Calculated properties

## IrB (space group P-6m2, No. 187)
DFT (r2SCAN) results
total spin moment per formula unit: 0.00 μB

## double perovskite UYBa2O6
DFT (r2SCAN) results
remark: the magnetic order is undecided
total spin moment per formula unit: 0.00 μB

## MoFeMg2N4 (space group Pc, No. 7)
DFT (r2SCAN) results
total spin moment per formula unit: 0.00 μB

## Ni2SiO4 (space group Fd-3m, No. 227)
hybrid DFT (HSE06) results
remark: other calculations of this phase find no net moment
total spin moment per formula unit: 4.00 μB

## famatinite Cu3SbS4 (space group I-42m)
hybrid DFT (HSE06) results
total spin moment per formula unit: 0.00 μB

## CaMnCuGe2 (space group I-4m2)
DFT (r2SCAN) results
total spin moment per formula unit: 0.00 μB

## AlCoRuNb (space group F-43m, No. 216)
DFT (r2SCAN) results
remark: other calculations of this phase find no net moment
total spin moment per formula unit: 1.00 μB

## GaCo3Fe2 (space group P-3m1, No. 164)
DFT (r2SCAN) results
total spin moment per formula unit: 10.03 μB

## Bi4Na3Sb (space group P4/mmm, No. 123)
r2SCAN+rVV10 results
total spin moment per formula unit: 0.00 μB

## Mn2FeCSi (space group P4/mmm, No. 123)
DFT-PBE results
remark: doubtful; another spin order may be lower
total spin moment per formula unit: 2.1 μB

## TiNi2BiO6 (space group C2/m, No. 12)
r2SCAN+U+rVV10 results
total spin moment per formula unit: 0.55 μB

## MgSO4 (space group P3_121, No. 152)
DFT-PBE results
total spin moment per formula unit: 0.00 μB